First-principles data

compound	symmetry	case	functional	remark	result
Ti$_{2}$Ag$_{5}$	R-3m, rhombohedral	P = 3 GPa	DFT (r2SCAN)	-	DOS within ~0.2 eV of E$_{F}$ 0.538 states/eV per atom
MnFeAu4Ga2	P4/mmm	-	DFT-LDA	-	DOS within ~0.2 eV of E$_{F}$ 0.719 states/eV per atom; spin polarisation in the vicinity of the Fermi level -58.59 %; C11 214.6 GPa; C12 100.8 GPa; C13 156.6 GPa; C33 159.5 GPa
PtTiTe$_{3}$S	P3m1, trigonal	using the PtPdTe$_{3}$S cell parameters	r2SCAN+SOC	-	DOS within ~0.2 eV of E$_{F}$ 0.588 states/eV per atom; largest on-site spin moment 0.439 Bohr magnetons; largest magnitude of the atomic orbital moment μ$_{L}$ 0.009 Bohr magnetons
IrZn$_{8}$	I4/mmm, tetragonal	-	HISS	-	DOS within ~0.2 eV of E$_{F}$ 0.227 states/eV per atom
Fe$_{2}$CoGe	P4/mmm, tetragonal	biaxially strained by -1% in the (100) plane	DFT (r2SCAN)	-	DOS within ~0.2 eV of E$_{F}$ 0.647 states/eV per atom; average band velocity magnitude at E$_{F}$ 4.193 10⁵ m/s; spin polarisation in the vicinity of the Fermi level -46.90 %; largest on-site spin moment 2.894 Bohr magnetons; strain energy per atom 1.521 meV atom⁻¹; avg. in-plane stress (+ = tension) -1.900 GPa
Ba$_{6}$MgHg	I4/mmm, tetragonal	-	MS-B86bl	-	DOS within ~0.2 eV of E$_{F}$ 1.272 states/eV per atom
ZrTa3B4	Pmm2	-	DFT (r2SCAN)	-	DOS within ~0.2 eV of E$_{F}$ 0.214 states/eV per atom
Cu$_{4}$N	Pm-3m, cubic	using the Co$_{4}$N cell parameters	DFT (PBEsol)	-	DOS within ~0.2 eV of E$_{F}$ 0.295 states/eV per atom; Voigt–Reuss–Hill shear modulus 86.52 GPa; aggregate Young's modulus Y (VRH) 234.8 GPa; C12 171.4 GPa; C44 57.80 GPa; Poisson's ratio ν$_{H}$ in the Hill approximation 0.357
Ni$_{2}$CuSn	Amm2, orthorhombic	-	DFT (PBEsol)	-	DOS within ~0.2 eV of E$_{F}$ 0.615 states/eV per atom
NiFe$_{3}$O$_{6}$	Cmmm, orthorhombic	uniaxial strain ε = -1.5% along [001]	AM05	-	DOS within ~0.2 eV of E$_{F}$ 0.813 states/eV per atom; spin polarisation in the vicinity of the Fermi level 6.09 %; largest on-site spin moment 3.165 Bohr magnetons
Y$_{2}$Zr$_{2}$Rh$_{3}$	R-3m, rhombohedral	+1% (0001) biaxial strain, out-of-plane dimension fixed	DFT (PBEsol)	-	DOS within ~0.2 eV of E$_{F}$ 0.693 states/eV per atom; strain energy per atom 2.965 meV atom⁻¹; avg. in-plane stress (+ = tension) 2.340 GPa
TaAsP	P4/nmm	-	DFT (PBEsol)	-	DOS within ~0.2 eV of E$_{F}$ 0.365 states/eV per atom; Drude ħω_p (rms average over x, y and z) 5.030 eV; basal-plane Drude plasma energy ħω_p 5.610 eV; intraband plasma energy for polarisation parallel to the c axis 3.601 eV; product of resistivity and electron mean free path, averaged over directions 12.95 10⁻¹⁶ Ω m²; basal-plane ρλ 10.67 10⁻¹⁶ Ω m²
MgLa$_{2}$MoO$_{6}$	R-3, rhombohedral	-	DFT (PBEsol)	-	DOS within ~0.2 eV of E$_{F}$ 0.440 states/eV per atom; spin polarisation in the vicinity of the Fermi level 99.99 %; largest on-site spin moment 1.465 Bohr magnetons
PdIn$_{2}$F$_{5}$	P4/mmm, tetragonal	biaxially strained by -1% in the (001) plane	DFT (PBEsol)	-	DOS within ~0.2 eV of E$_{F}$ 0.070 states/eV per atom; strain energy per atom 1.075 meV atom⁻¹; avg. in-plane stress (+ = tension) -0.459 GPa
CdZr$_{2}$N	R-3m, rhombohedral	using the MgZr$_{2}$N cell parameters	MS-PBEl	-	DOS within ~0.2 eV of E$_{F}$ 0.593 states/eV per atom; average band velocity magnitude at E$_{F}$ 3.878 10⁵ m/s
AuIn	Pm-3m	-	optB88-vdW	-	DOS within ~0.2 eV of E$_{F}$ 0.393 states/eV per atom; average band velocity magnitude at E$_{F}$ 11.36 10⁵ m/s
ZnGePAs	R3m	at 4 GPa	OFR2	-	DOS within ~0.2 eV of E$_{F}$ 0.057 states/eV per atom
VTl$_{2}$F$_{4}$	I4/mmm, tetragonal	biaxially strained by +0.8% in the (001) plane	DFT-LDA	-	DOS within ~0.2 eV of E$_{F}$ 0.402 states/eV per atom; spin polarisation in the vicinity of the Fermi level 82.09 %; largest on-site spin moment 2.842 Bohr magnetons
CrTi2ZrN4	R3m	-	OFR2	-	DOS within ~0.2 eV of E$_{F}$ 0.322 states/eV per atom; spin polarisation in the vicinity of the Fermi level -19.25 %; largest on-site spin moment 2.312 Bohr magnetons
Nb$_{2}$Co	P-3m1, trigonal	biaxially strained by -2% in the (0001) plane	DFT (PBEsol)	-	DOS within ~0.2 eV of E$_{F}$ 0.897 states/eV per atom; spin polarisation in the vicinity of the Fermi level 24.30 %; largest on-site spin moment 0.886 Bohr magnetons; magnetocrystalline anisotropy energy (positive for an easy axis) 0.021 meV atom⁻¹; MAE per unit volume (positive for easy-axis anisotropy) 0.232 MJ/m³; orbital contribution to the magnetic moment of the most magnetic element 0.046 Bohr magnetons
Zr$_{2}$InN	P6$_{3}$/mmc, hexagonal	uniaxial strain ε = -0.5% along [0001]	HISS	-	DOS within ~0.2 eV of E$_{F}$ 0.336 states/eV per atom; strain energy per atom 0.183 meV atom⁻¹; uniaxial stress σ (positive in tension) -1.013 GPa
CaYSeS	R3m, rhombohedral	[0001], [1-100] shear strain component = +2.4%	hybrid DFT (HSE06)	-	DOS within ~0.2 eV of E$_{F}$ 0.306 states/eV per atom; average band velocity magnitude at E$_{F}$ 6.902 10⁵ m/s; strain energy per atom 2.518 meV atom⁻¹; shear stress τ 1.471 GPa
Ni$_{2}$Ag$_{6}$In	Immm, orthorhombic	-	r2SCAN+rVV10	-	DOS within ~0.2 eV of E$_{F}$ 0.353 states/eV per atom
V$_{2}$Mn$_{3}$Al	Cmmm, orthorhombic	uniaxial strain ε = -0.8% along [100]	DFT (PBEsol)	doubtful	DOS within ~0.2 eV of E$_{F}$ 0.610 states/eV per atom; spin polarisation in the vicinity of the Fermi level -72.12 %; largest on-site spin moment 1.012 Bohr magnetons; strain energy per atom 0.726 meV atom⁻¹; uniaxial stress σ (positive in tension) -2.531 GPa
PdAu$_{4}$Ag$_{3}$	-	(100) thin film, approximately 10 Å in thickness, {110}-oriented with respect to the parent tetragonal axes	optPBE-vdW	-	DOS within ~0.2 eV of E$_{F}$ 0.263 states/eV per atom
Pt$_{3}$CuAl$_{2}$	P3m1, trigonal	-	OFR2	-	DOS within ~0.2 eV of E$_{F}$ 0.477 states/eV per atom
GaBNSb	P3m1	+1.2% biaxial strain in the (0001) plane	HISS	-	DOS within ~0.2 eV of E$_{F}$ 0.081 states/eV per atom
Pb3Ge2Sn	I-4m2	-	LAK	-	DOS within ~0.2 eV of E$_{F}$ 0.200 states/eV per atom
Hg$_{4}$SnS$_{4}$Te	R3m, rhombohedral	-	DFT (PBEsol)	doubtful	DOS within ~0.2 eV of E$_{F}$ 0.256 states/eV per atom
PbGe$_{3}$	P-4m2, tetragonal	-	WC	-	DOS within ~0.2 eV of E$_{F}$ 0.121 states/eV per atom
Au2LiZn4	R-3m	-	hybrid DFT (HSE06)	-	DOS within ~0.2 eV of E$_{F}$ 0.261 states/eV per atom
HfTaCd	P4/nmm, tetragonal	-	GAM	-	DOS within ~0.2 eV of E$_{F}$ 0.791 states/eV per atom